[r²SCAN+U] BaEu2Mn2O7 (space group Cmcm): plasma frequency ωp = 1.41 eV, rms Fermi velocity ⟨v_F²⟩^(1/2) = 1.13 ×10⁵ m/s, ρ0λ product = 45.6 ×10⁻¹⁶ Ω m², ωp,min = 0.86 eV, highest plasma frequency ωp in any direction = 1.63 eV, ρλ product along the best axis = 37.3 ×10⁻¹⁶ Ω m²
[r²SCAN+rVV10] Ag2RuBr6 (space group R-3): Ru–Br nearest-neighbor distance = 2.49 Å, Ag–Br nearest-neighbor distance = 2.79 Å
[HSE12s] ThS2 (space group Fm-3m), (311) surface, 11.9 Å film: surface electron affinity = 3.08 eV
[r²SCAN shifted to the HSE06 gap] LiHfO(PO4) (space group C2/c): static index of refraction (electronic only) = 1.71, ε_inf = 2.91, n(589 nm) = 1.72, long-wavelength refractive-index anisotropy = 0.108, Δn(589 nm) = 0.116, Vd = 57
[r²SCAN+rVV10] Cs3Sm2TmSe6 (space group C2/m) (remark: 4f levels left out): E_above_hull = 3 meV/atom, D_calc = 5.73 g/cm^3
[r²SCAN+rVV10, against HSE06's band edges] CO2 (space group Pa-3), Br in an interstitial position: depth of the donor charge transition level from the CBM = 7.03 eV, acceptor ionization energy ΔEA from the valence band edge = 4.69 eV, trap depth of the deepest defect level, relative to the nearest band edge = 4.05 eV
[PBEsol] Fr5CuO2Te (space group P4/mmm), -3% biaxial strain in the (110) plane, other dimensions held (remark: without LO-TO splitting): ω_max(Γ) = 634 cm-1
[HSE06 + spin-orbit coupling] beta-BaCu4S3: Seebeck tensor component Saa at 600 K without doping = 390 uV/K, Seebeck tensor component Saa at 900 K without doping = 290 uV/K, thermoelectric power of the undoped crystal parallel to the b axis at 600 K = -437 uV/K, thermoelectric power of the undoped crystal parallel to the b axis at 900 K = -332 uV/K, intrinsic Seebeck coefficient along the c axis at 600 K = -608 uV/K, intrinsic Seebeck coefficient along the c axis at 900 K = -446 uV/K
[LDA] Sc3Cu2 (space group P-3m1): density of electronic states g(E) within roughly 0.4 eV on either side of the Fermi level = 1.210 states/eV per atom
[vdW-DF-C09] SnMg3O4 (space group R-3m) (remark: doubtful: it includes the strain energy of another functional's geometry): formation energy per atom = -2.43 eV atom⁻¹
[r2SCAN] cubic double perovskite Ba2ZnWO6: D_calc = 7.67 g/cm^3, E_hull (compound itself excluded from the hull) = -17 meV/atom, cohesive energy = 5.76 eV atom⁻¹
[HSE06] Ca2Fe2O5 (space group Ima2): magnitude of the largest Fe magnetic moment within atomic spheres = 3.92 μ_B, magnitude of the largest O magnetic moment within atomic spheres = 0.12 μ_B [experiment: Ca2Fe2O5 (Pnma): ordered moment 4.5 μB (for Fe, 4.2 K)]